First-principles data

- B2 O6 Pb3 (C2/m): vdW-DF3-opt2 volume of the conventional unit cell 332.4 Å³, number of formula units Z 2, volume per atom 15.11 Å³
- PdSi (palladium monosilicide) (Pmmn): GGA-PBEsol unit cell volume 55.66 Å³, number of atoms in the cell 4, volume per atom 13.92 Å³
- hexagonal vanadium disilicide: TPSS unit cell volume (Z = 3) 112.2 Å³
- Ba8Ca7La8Bi8ZnO48 (C2/m): r²SCANh cell volume 2424 Å³, number of formula units Z 2
- Co1 Ni5 (P4/mmm): GGA-PBEsol unit cell volume (6 atoms) 62.28 Å³, volume per atom 10.38 Å³
- Bi2RuScO6 (R3): GGA-PBEsol unit-cell volume (hexagonal axes) 382.0 Å³, number of atoms in the cell 30
- Ga1 Si1 (I-4m2): GGA-PBEsol (remark: doubtful) cell volume V (Z = 2) 66.18 Å³
- Al1 Ba12 Ga3 O24 Te2 (Amm2): r²SCAN+rVV10 volume of the conventional unit cell (84 atoms) 1299 Å³
- LaGdO₃ (lanthanum gadolinium oxide) (P-3m1): r²SCAN unit-cell volume (Z = 2) 153.2 Å³
- Ge1 Nb2 Si2 Ta1 Ti3 (Amm2): vdW-DF2 cell volume V (Z = 2) 305.3 Å³, volume per atom 16.96 Å³
- ZrGe3 (Cmcm): PET-OMat-S (machine-learned potential) volume of the unit cell (Z = 4) 300.5 Å³
- Co1 Cr1 Ge1 (P6₃/mmc): PET-OMat-S (machine-learned potential) unit-cell volume 73.00 Å³, number of formula units Z 2
- BaH₂ (barium hydride) (P4₂/mnm): MACE-MPA-0+D3(BJ) (machine-learned potential) unit cell volume 142.5 Å³, number of atoms in the cell 6
- ZrSi2N4 (P21): r²SCAN unit cell volume 309.4 Å³, number of atoms in the cell 28
- TaTi2W3 (P4/mmm): GGA-PBEsol conventional cell volume 95.23 Å³, number of atoms in the cell 6
- As1 Ga2 In1 Sb2 (Cm): PET-MAD-S 1.6 (machine-learned potential) conventional cell volume (Z = 2) 343.1 Å³, volume per atom 28.59 Å³
- La3CuGa2 (P4/mmm): r²SCAN unit cell volume 156.0 Å³, number of formula units Z 1
- Cu3 P1 S3 Se1 (Pmn2₁): r²SCAN+rVV10 cell volume V (Z = 2) 282.4 Å³
- CsH (Pm-3m): GGA-PBE conventional cell volume (Z = 1) 56.45 Å³, volume per atom 28.23 Å³
- HfZrS3Te (P3m1): optB88-vdW unit cell volume 147.7 Å³, number of formula units Z 1, volume per atom 24.62 Å³
- BaSr5O6 (C2/m): r²SCAN unit cell volume (24 atoms) 428.4 Å³
- Ti1 W1 (Cmmm): GGA-PBE unit-cell volume (4 atoms) 64.68 Å³
- Ba4 C1 P1 (P2/m): r²SCAN volume of the unit cell (Z = 1) 276.9 Å³
- As1 Ti6 (P-31m): PET-OMAD-S (machine-learned potential) unit cell volume (Z = 1) 125.5 Å³
- Ce3 Mn2 O12 Ta2 (P1): GGA-PBE conventional cell volume (19 atoms) 255.5 Å³, volume per atom 13.45 Å³
- C2 La1 Sc1 (C2/m): r²SCAN+rVV10 unit cell volume (Z = 4) 304.5 Å³
- Al3 Ga4 N7 (R3m): HISS unit-cell volume (hexagonal axes, Z = 3) 452.2 Å³
- PtPd2 (I4/mmm): MACE-MPA-0 (machine-learned potential) cell volume (Z = 2) 92.79 Å³
- B2 Ge1 O6 Zn1 (R-3): HSE cell volume (hexagonal axes, 30 atoms) 263.1 Å³, volume per atom 8.771 Å³
- Ge2 O6 Ti1 (C2/c): r²SCAN unit-cell volume (36 atoms) 463.0 Å³
- Al15 Hf1 La15 O48 Sn1 (R3): r²SCAN unit cell volume (hexagonal axes, Z = 3) 2666 Å³
- Ge1 Si5 (P2/m): GGA-PBEsol conventional cell volume (12 atoms) 245.4 Å³